Calculated properties

Calculations on tetragonal La3ZnN3 in P4/mmm with BEEF-vdW yield an E_form of -1.06 eV per atom.
With r2SCAN, we obtain for orthorhombic Ce2GaAl5 in Amm2 an E_form of -0.48 eV per atom.
Calculations on orthorhombic NiPtSi2 in Pmc21 with r2SCAN yield an E_form of -0.58 eV per atom.
With r2SCAN+rVV10, we obtain for LaAgTeS in R-3m an E_form of -1.48 eV per atom.
Calculations on cubic Li3YN2 in Ia-3 with r2SCAN yield an E_form of -0.94 eV per atom.
With r2SCAN, we obtain for tetragonal Sr2Pt4Ga3Si in P-4m2 an E_form of -0.93 eV per atom.
Calculations on Cs2GaVF6 in R-3m with r2SCAN+U yield an E_form of -2.87 eV per atom.
Calculations on Ca2Ta6C7 in P-3m1 with r2SCAN yield an E_form of -0.52 eV per atom.